With AMSET without the carriers' screening of phonons (r²SCAN's bands fitted to HSE06's, with spin-orbit coupling), we obtain for AlCdSbTe [R3m] a polar optical phonon (POP) fraction of intrinsic hole scattering at 600 K of 92 %, a best-to-worst-axis S²σ ratio at 600 K from AMSET, at the hole concentration that maximises the best-axis S²σ of 1.3, a peak thermoelectric power factor (PF) for holes along the most favorable axis calculated with AMSET at 600 K of 17.4 μW/(cm K²), a σ (p = 10¹⁹ cm⁻³, 600 K, AMSET) of 66 S/cm and a hole mobility at p = 10¹⁹ cm⁻³ and 600 K (AMSET) of 41 cm² V⁻¹ s⁻¹.
Calculations on the mercury zinc sulfide HgZn3S4 [Pmn21] with AMSET without the carriers' screening of phonons (r²SCAN's bands fitted to HSE06's, with spin-orbit coupling) yield a polar optical phonon (POP) fraction of intrinsic hole scattering at 600 K of 96 %, a best-to-worst-axis S²σ ratio at 600 K from AMSET, at the hole concentration that maximises the best-axis S²σ of 1.3, a peak thermoelectric power factor (PF) for holes along the most favorable axis calculated with AMSET at 600 K of 10.7 μW/(cm K²), a σ (p = 10¹⁹ cm⁻³, 600 K, AMSET) of 8 S/cm and a hole mobility at p = 10¹⁹ cm⁻³ and 600 K (AMSET) of 5 cm² V⁻¹ s⁻¹.